Simulation summary

r²SCAN+U gives TlRe8Ce8Ca7H48 (space group F-43m) (remark: the magnetic order is undecided) a maximum local magnetic moment of 0.97 μ_B and a saturation magnetic polarisation Js of 0.10 T.